Simulation summary

YScInN3 (P3m1, No. 156) | MACE-MPA-0 (machine-learned potential) | unit cell volume 156.6 Å³ | number of atoms in the cell 12 | volume per atom 13.05 Å³
TiTaMo2Ge2 (P4mm) | r²SCAN | cell volume V (Z = 1) 96.48 Å³ | volume per atom 16.08 Å³
TaNbCS (Imm2, No. 44) | AM05 | unit cell volume (Z = 2) 105.2 Å³
PdHgIn4 (R-3m, No. 166) | GGA-PBEsol | unit cell volume (hexagonal axes, Z = 3) 429.3 Å³
KPt6AgB2 (P6/mmm, No. 191) | r²SCAN | unit cell volume (10 atoms) 151.2 Å³
CsIn3GaAs2 (Imm2, No. 44) | r²SCAN | cell volume V (Z = 2) 444.6 Å³ | volume per atom 31.76 Å³
CoPtF6 (R-3) | GGA-PBEsol | unit cell volume (hexagonal axes, Z = 3) 296.4 Å³
SnFe3Ge2 (P6/mmm) | GGA-PBEsol | cell volume V (Z = 1) 87.45 Å³ | volume per atom 14.58 Å³
In2AlBP4 (Cm, No. 8) | PET-OMAD-S (machine-learned potential) | volume of the conventional unit cell (Z = 2) 322.5 Å³
Ru3Si (Fm-3m) | r²SCAN (remark: doubtful) | unit cell volume (Z = 4) 216.6 Å³
Ta7Co (Im-3m) | HISS | unit-cell volume (Z = 2) 272.4 Å³
TaWMo2Co12 (P-6m2, No. 187) | MACE-MPA-0 (machine-learned potential) | volume of the unit cell (16 atoms) 187.1 Å³